First-principles data

TiNbSi2Sb2 (P4mm) by r²SCAN => elastic constant (C11) 238 GPa, elastic constant (C12) 75.8 GPa, elastic constant (C13) 71.3 GPa, elastic constant (C33) 245 GPa, elastic constant (C44) 113 GPa, elastic constant (C66) 128 GPa
orthorhombic Sm2US5 (#62), at 600 K by r²SCAN => cubic forces at classical thermal displacements percent of harmonic 24, four phonon percent of heat carrying phonons scattering 6, tunnelling percent of conductivity 24
LaPtCuIn5 (Imm2) by r²SCAN => unscreened plasma energy of free electrons 4.12 eV, least unscreened plasma energy over polarisations 3.59 eV, lowest plasmon 12.12 eV, plasmonic quality −ε1/ε2 at 633 nm 0.26, sunlight absorbed by an opaque piece 35 %, daylight through a 10 nm film 17 %
tetragonal Sr2Au3Al4Sb (#115) by r²SCAN => electrons per atom (filled shells, Sb 5p) 3.6, band centre from the Fermi level (filled shells, Sb 5p) -4.04 eV
AuHfF6 (I4/mmm) by r²SCAN shifted to the HSE06 gap => refractive index at 589 nm (across c) 1.66, refractive index at 589 nm (along c) 1.50
MoPt5 (Cmmm) by r²SCAN (remark: metallic, and in good metals electrons carry most of the heat) => bulk over shear modulus 2.91, longitudinal sound speed 4.51 km/s, transverse sound speed 2.19 km/s, mean sound speed 2.46 km/s, Debye temperature 295 K, minimum lattice thermal conductivity 0.80 W/(m K)
orthorhombic NaAlP2S6 (#43) by r²SCAN => elastic constant (C11) 21.4 GPa, elastic constant (C12) 14.6 GPa, elastic constant (C13) 12.4 GPa, elastic constant (C22) 37.2 GPa, elastic constant (C23) 18.6 GPa, elastic constant (C33) 82.7 GPa
YHPo (P-6m2) by r²SCAN => field gradient Vzz (Y) 2.23 ×10²¹ V/m², field gradient's asymmetry (Y) 0.00, field gradient Vzz (H) -0.33 ×10²¹ V/m², field gradient's asymmetry (H) 0.00, quadrupole coupling size (H) 0.023 MHz, highest NQR line (H) 0.017 MHz
rhombohedral Sr2La3CuFe4O15 (#166) by r²SCAN+U => density 6.38 g/cm³
rhombohedral FePd (#166) by PBEsol => density of states within about 0.2 eV of the Fermi level 0.858 states/eV per atom, mean Fermi velocity 3.842 10⁵ m/s, spin polarisation near the Fermi level -67.80 %, largest spin moment on one atom 2.845 μB, orbital moment of the most magnetic element 0.078 μB [lab value: FePd (P4/mmm): ordered moment = 2.9 μB (for Fe, neutron diffraction)]
CaLa2ZrO6 (R-3), (11-20) surface, 11.9 Å film by r²SCAN => surface energy 1.02 J/m²
tetragonal CaMnSi (#129) by r²SCAN => mean spins with what they induce (Mn) 4.29 μB
orthorhombic MgAlVO4 (#74) by r²SCAN+U (remark: has imaginary modes; without LO-TO splitting) => top optical phonon 748 cm⁻¹
I4/mmm K2MgH4(001) on R3m InSe(0001) by r²SCAN+rVV10 => work of separation 0.193 J/m², shortest distance across 3.30 Å, interface dipole -0.553 eV
orthorhombic BaCaMgBi2 (#36) by r²SCAN+rVV10 => energy above hull 0.0 meV/atom, cohesive energy 3.28 eV/atom, density 5.95 g/cm³, formation energy with spin-orbit coupling -0.988 eV/atom
monoclinic Cu2MgSiSeS3 (#8), n-type carriers by r²SCAN + SOC => highest power factor over relaxation time (with a coefficient of at least 100 microvolt per K, 300 K) 2.0 ×10¹⁰ W/(m K² s)